Simulation summary

melt-quenched amorphous Si0.657N0.343:H (33 at.% H, ρ = 2.417 g/cm³) was studied in r2SCAN+rVV10 (remark: a learned potential made the glass), where its phonon entropy at 300 K equals 1.34 k_B per atom and its ZPVE equals 137 meV per atom.
amorphous Ta54Y29Zr17 oxide was studied in r2SCAN+rVV10 (remark: a learned potential made the glass), where its phonon entropy at 300 K equals 2.42 k_B per atom and its ZPVE equals 68.9 meV per atom.
Within r2SCAN+rVV10, melt-quenched amorphous Te22.2O66.7Li2.8Nb8.3 (remark: a learned potential made the glass) is found to have a phonon entropy at 300 K of 2.73 k_B per atom and a ZPVE of 64.8 meV per atom.
amorphous tungsten-molybdenum-silicon (50 at.% W, 31 at.% Mo and 19 at.% Si) was studied in r²SCAN (remark: a learned potential made the glass), where its phonon entropy at 300 K equals 3.93 k_B per atom and its ZPVE equals 34.4 meV per atom.
melt-quenched amorphous germanium-antimony-tellurium-selenium (13 at.% Ge, 17 at.% Sb, 59 at.% Te and 11 at.% Se) was studied in r2SCAN+rVV10 (remark: a learned potential made the glass), where its phonon entropy at 300 K equals 5.82 k_B per atom and its ZPVE equals 19.0 meV per atom.
melt-quenched amorphous GeTeSe2 was studied in r2SCAN+rVV10 (remark: a learned potential made the glass), where its phonon entropy at 300 K equals 5.15 k_B per atom and its ZPVE equals 25.5 meV per atom.
Within r2SCAN+rVV10, melt-quenched amorphous Si20.7Al13.8La6.1O36.3N23.2 (remark: a learned potential made the glass) is found to have a phonon entropy at 300 K of 1.71 k_B per atom and a ZPVE of 94.9 meV per atom.
amorphous Si76Al24 oxynitride with 16% N was studied in r2SCAN+rVV10 (remark: a learned potential made the glass), where its phonon entropy at 300 K equals 1.58 k_B per atom and its ZPVE equals 103 meV per atom.
Within r2SCAN+rVV10, melt-quenched amorphous In-Ga-Mg-O (cation ratio In:Ga:Mg = 58:24:18) (remark: a learned potential made the glass) is found to have a phonon entropy at 300 K of 2.49 k_B per atom and a ZPVE of 64.4 meV per atom.
Within r2SCAN+rVV10, melt-quenched amorphous IGZO (In:Ga:Zn = 40:32:28) (remark: a learned potential made the glass) is found to have a phonon entropy at 300 K of 2.61 k_B per atom and a ZPVE of 62.8 meV per atom.
amorphous In38Sn35Zn27 oxide was studied in r2SCAN+rVV10 (remark: a learned potential made the glass), where its phonon entropy at 300 K equals 2.61 k_B per atom and its ZPVE equals 62.7 meV per atom.
melt-quenched amorphous Si-doped Al2O3 (13 cation % Si) was studied in r2SCAN+rVV10 (remark: a learned potential made the glass), where its phonon entropy at 300 K equals 1.56 k_B per atom and its ZPVE equals 93.4 meV per atom.
melt-quenched amorphous IGTO (Sn:Ga:In = 71:21:8) was studied in r2SCAN+rVV10 (remark: a learned potential made the glass), where its phonon entropy at 300 K equals 2.35 k_B per atom and its ZPVE equals 68.9 meV per atom.
Within r²SCAN, amorphous molybdenum-silicon (63 at.% Mo and 37 at.% Si) (remark: a learned potential made the glass) is found to have a phonon entropy at 300 K of 3.30 k_B per atom and a ZPVE of 42.7 meV per atom.
Within r2SCAN+rVV10, amorphous Al75Hf25 oxide (remark: a learned potential made the glass) is found to have a phonon entropy at 300 K of 1.82 k_B per atom and a ZPVE of 84.6 meV per atom.
amorphous Co79P11Nb10 was studied in r²SCAN (remark: a learned potential made the glass), where its phonon entropy at 300 K equals 3.55 k_B per atom and its ZPVE equals 37.7 meV per atom.
melt-quenched amorphous silver-germanium-arsenic-selenium (22 at.% Ag, 19 at.% Ge, 29 at.% As and 30 at.% Se) was studied in r2SCAN+rVV10 (remark: a learned potential made the glass), where its phonon entropy at 300 K equals 5.05 k_B per atom and its ZPVE equals 24.7 meV per atom.
Within r2SCAN+rVV10, melt-quenched amorphous Si35.3Ba5.3O26.8N32.7 (remark: a learned potential made the glass) is found to have a phonon entropy at 300 K of 1.64 k_B per atom and a ZPVE of 102 meV per atom.
melt-quenched amorphous indium-silicon-tellurium (12 at.% In, 20 at.% Si and 68 at.% Te) was studied in r2SCAN+rVV10 (remark: a learned potential made the glass), where its phonon entropy at 300 K equals 5.34 k_B per atom and its ZPVE equals 25.7 meV per atom.
Within r2SCAN+rVV10, amorphous Al62P25Na13 oxide (remark: a learned potential made the glass) is found to have a phonon entropy at 300 K of 1.82 k_B per atom and a ZPVE of 94.0 meV per atom.
Within r²SCAN, amorphous Fe78P17W5 (remark: a learned potential made the glass) is found to have a phonon entropy at 300 K of 3.55 k_B per atom and a ZPVE of 38.5 meV per atom.
Within r2SCAN+rVV10, amorphous Si65Zn35 oxide (remark: a learned potential made the glass) is found to have a phonon entropy at 300 K of 2.06 k_B per atom and a ZPVE of 92.1 meV per atom.
Within r2SCAN+rVV10, an amorphous solid of 12.0% As, 33.0% Ge, 55.0% Se by atoms (remark: a learned potential made the glass) is found to have a phonon entropy at 300 K of 4.76 k_B per atom and a ZPVE of 27.9 meV per atom.
Within r2SCAN+rVV10, melt-quenched amorphous Si-B-Ge-O (cation ratio Si:B:Ge = 58:24:18) (remark: a learned potential made the glass; the cells have voids) is found to have a phonon entropy at 300 K of 1.79 k_B per atom and a ZPVE of 106 meV per atom.
amorphous C70Si24H6 at 2.014 g/cm³ was studied in r2SCAN+rVV10 (remark: a learned potential made the glass), where its phonon entropy at 300 K equals 1.155 k_B per atom and its ZPVE equals 137 meV per atom.
amorphous Zr95Ti5 oxide was studied in r2SCAN+rVV10 (remark: a learned potential made the glass), where its phonon entropy at 300 K equals 2.20 k_B per atom and its ZPVE equals 68.9 meV per atom.
Within r2SCAN+rVV10, amorphous Si63Ca14Zn12B11 oxide (remark: a learned potential made the glass) is found to have a phonon entropy at 300 K of 1.92 k_B per atom and a ZPVE of 97.6 meV per atom.
Within r²SCAN, amorphous iron-cobalt-tantalum-boron (55 at.% Fe, 24 at.% Co, 5 at.% Ta and 16 at.% B) (remark: a learned potential made the glass) is found to have a phonon entropy at 300 K of 3.16 k_B per atom and a ZPVE of 45.9 meV per atom.
Within r2SCAN+rVV10, melt-quenched amorphous germanium-antimony-selenium (47 at.% Ge, 19 at.% Sb and 34 at.% Se) (remark: a learned potential made the glass) is found to have a phonon entropy at 300 K of 4.82 k_B per atom and a ZPVE of 26.2 meV per atom.
Within r2SCAN+rVV10, melt-quenched amorphous germanium-antimony-selenium (31 at.% Ge, 22 at.% Sb and 47 at.% Se) (remark: a learned potential made the glass) is found to have a phonon entropy at 300 K of 5.05 k_B per atom and a ZPVE of 24.8 meV per atom.
melt-quenched amorphous germanium-arsenic-selenium (43 at.% Ge, 17 at.% As and 40 at.% Se) was studied in r2SCAN+rVV10 (remark: a learned potential made the glass), where its phonon entropy at 300 K equals 4.68 k_B per atom and its ZPVE equals 27.7 meV per atom.
amorphous W79B21 was studied in r²SCAN (remark: a learned potential made the glass), where its phonon entropy at 300 K equals 3.74 k_B per atom and its ZPVE equals 42.0 meV per atom.